Calculated properties

C10H10O4 (#2)
functional: r2SCAN+rVV10
energy above the ground-state hull: 326 meV atom⁻¹
E_coh: 4.89 eV atom⁻¹
theoretical density: 1.43 g/cm³

orpiment (As2S3)
functional: optB88-vdW
formation energy per atom: -0.17 eV atom⁻¹
observed: formation enthalpy -85.8 kJ/mol (α, orpiment, 298.15 K)

Fe6SiGe2 (#189)
functional: MACE-MPA-0 (machine-learned potential)
elastic stiffness c44: 71.28 GPa
Poisson's ratio (Hill): 0.362
longitudinal sound velocity vl (polycrystalline): 5.394 km/s
speed of sound (shear waves, polycrystal): 2.506 km/s
Debye temperature from elastic constants: 366.3 K

LaCo5 (Imma)
functional: r²SCAN
5d orbital population per La atom (occupied states): 2.6
band center ε_5d − EF of occupied La states: -2.91 eV
4f orbital population per La atom (occupied states): 0.2
band center ε_4f − EF of occupied La states: -2.00 eV
3d orbital population per Co atom (occupied states): 7.7
band center ε_3d − EF of occupied Co states: -2.66 eV